Simulation summary

Compound & Space group & Method & Result \\
\hline
ScTiSn & P4/nmm & r²SCAN & mean Bader charge on scandium atoms 1.46 e; mean Bader charge on titanium atoms 0.63 e; mean Bader charge on tin atoms -2.09 e \\
wurtzite beryllium telluride & - & r²SCAN & mean Bader charge on beryllium atoms 1.55 e; mean Bader charge on tellurium atoms -1.55 e \\